DFT results

formula & space group & method & result \\
\hline
L21 MgNi₂Sn & - & DFT (r2SCAN) & phonon-limited resistivity at 300 K along the most conductive direction (r2SCAN) 8.74 μΩ·cm; maximum-to-minimum directional resistivity ratio from the r²SCAN functional 1; phonon contribution to the electrical resistivity at 77 K (Ziman formula) 1.62 μΩ·cm; phonon-limited (1/ρ)(dρ/dT) at T = 300 K from r2SCAN 0.35 % per K; r2SCAN Drude scattering time τ at 300 K 13.1 fs; intraband plasma energy at the r2SCAN level 6.54 eV \\
cubic NiAl₂ & Fm-3m, no. 225 & DFT (r2SCAN) & phonon-limited resistivity at 300 K along the most conductive direction (r2SCAN) 5.48 μΩ·cm; maximum-to-minimum directional resistivity ratio from the r²SCAN functional 1; r2SCAN electron-phonon resistivity at 77 K in the Ziman approximation 0.56 μΩ·cm; phonon-limited (1/ρ)(dρ/dT) at T = 300 K from r2SCAN 0.394 % per K; r2SCAN Drude scattering time τ at 300 K 13.6 fs; intraband plasma energy at the r2SCAN level 8.09 eV \\